According to r²SCAN, PtPd2CdO6 (space group Cmmm) has a volume-normalised absorption cross-section of a small spherical particle in water over 400–700 nm of 17 μm²/μm³ and a volume-normalised absorption cross-section of a small spherical particle in water over 700–1350 nm of 3.6 μm²/μm³.
According to r²SCAN+rVV10, VS4Br (space group C2/c) has a shortest S–S distance of 2.05 angstrom, a minimum V–S interatomic distance of 2.37 angstrom and a shortest Br–Br distance of 3.00 angstrom.
At the r²SCAN level, (0001)-oriented Ti5Si3 contact on (111)-oriented silicon, with sulfur substituted for silicon at the interface (0.49 × 10¹⁴ atoms per square centimeter) (remark: another sort of site lies lower; the contact is strongly strained; an idealized interface; this method failed its lab check) shows a ΔE_seg (bulk Si → interface) of -3.61 eV and a segregation energy from bulk Ti5Si3 of -1.47 eV.
At the r²SCAN+rVV10 level, PaSc2Rb3Te6 (space group C2/m) shows a volume per atom of 35.1 Å3/atom.